Calculated properties

## In0.125Al0.4375Ga0.4375N/In0.1875Al0.8125N heterostructure on Mg0.1875Zn0.8125O(0001)
HSE06 + spin-orbit coupling results
theoretical band gap of In0.125Al0.4375Ga0.4375N: 3.398 eV
theoretical band gap of In0.1875Al0.8125N: 3.665 eV

## cubic CaY3Fe (space group Pm-3m)
DFT (r2SCAN) results
Ca 3d partial density of states at the Fermi level per eV per Ca atom: 0.48
Y 4d partial density of states at the Fermi level per eV per Y atom: 0.84
Fe 3d partial density of states at the Fermi level per eV per Fe atom: 0.27

## Al(111)/monolayer antimonene junction
r²SCAN+rVV10 results
unrelaxed work of adhesion: 0.563 J m⁻²
interlayer distance: 2.78 Å
WF of the contact: 4.07 eV

## tetragonal KTlH2Cl4 (space group I422)
r²SCAN shifted to the HSE06 gap + spin-orbit coupling results
direct absorption onset at α = 1 μm⁻¹: 4.49 eV
theoretical blueshift of the absorption onset from the bandgap: 0.06 eV
direct absorption onset at α = 10 μm⁻¹: 5.04 eV
direct absorption coefficient at 589 nm: 0.00 per μm
ideal solar conversion efficiency of a 0.5 micron thick PV cell without phonon-assisted absorption: 0.0 %

## orthorhombic Sn2O(CN2) (space group Pccn), Sn on the N site, atomic chemical potentials pinned by the products of host decomposition
r²SCAN with HSE06 band edges results
defect formation energy at mid-gap: 3.68 eV

## C9H6EuN3O7 (space group P-1)
r²SCAN+rVV10 results
bulk elastic modulus: 27 GPa

## orthorhombic HfTaMo6 (space group Amm2)
DFT (r2SCAN) results
bulk elastic modulus: 238 GPa

## rhombohedral KH3F4 (space group R-3c)
DFT (r2SCAN) results
average electron effective mass: 0.59 m_0

## PdAu6Al2 (space group C2/m)
DFT (r2SCAN) results
4d orbital population per Pd atom (occupied states): 9.4
barycentre of the filled part of the Pd 4d band referenced to the Fermi energy: -3.30 eV
5d orbital population per Au atom (occupied states): 9.7
barycentre of the filled part of the Au 5d band referenced to the Fermi energy: -4.94 eV
3p orbital population per Al atom (occupied states): 2.3
barycentre of the filled part of the Al 3p band referenced to the Fermi energy: -4.71 eV

## orthorhombic Sc5NbRu6 (space group Immm)
DFT (r2SCAN) results
ratio of absorption cross-section to particle volume for a small sphere suspended in water at wavelengths of 400 to 700 nm: 11 μm²/μm³
ratio of absorption cross-section to particle volume for a small sphere suspended in water at wavelengths of 700 to 1350 nm: 8.3 μm²/μm³

## Na4Se3S (space group P3m1)
DFT (r2SCAN) results
formation energy: -0.99 eV/atom

## monoclinic In3Ga6As8Te (space group Cm), pair in the middle configuration
DFT (r2SCAN) results
remark: doubtful
pairwise interaction energy ΔE_int (positive = repulsive): 0.247 eV

## triclinic TaSeO5 (space group P1), electrons in the conduction band
r²SCAN + spin-orbit coupling results
thermopower at 600 K for a doping level of 1e+18 cm⁻³: -658 μV/K
thermopower at 600 K for a doping level of 1e+19 cm⁻³: -460 μV/K
thermopower at 600 K for a doping level of 1e+20 cm⁻³: -268 μV/K
thermopower at 600 K for a doping level of 1e+21 cm⁻³: -99 μV/K

## monoclinic C44H32O2P2 (space group C2)
r²SCAN+rVV10 results
avg. Bader charge (C): -0.07 e
avg. Bader charge (H): 0.06 e
avg. Bader charge (P): 1.89 e
avg. Bader charge (O): -1.38 e

## GaAs0.5625Sb0.4375/Al0.9375Ga0.0625As0.5Sb0.5 on InP(001)
HSE06 + spin-orbit coupling results
conduction-band edge of Al0.9375Ga0.0625As0.5Sb0.5 above that of GaAs0.5625Sb0.4375: 0.461 eV
valence-band edge of GaAs0.5625Sb0.4375 above that of Al0.9375Ga0.0625As0.5Sb0.5: 0.416 eV
theoretical band gap of GaAs0.5625Sb0.4375: 0.690 eV
theoretical band gap of Al0.9375Ga0.0625As0.5Sb0.5: 1.567 eV

## monoclinic Ca2Cu3ZnMn2Se8 (space group Cm)
DFT (r2SCAN) results
mean atomic volume: 23.0 Å³ per atom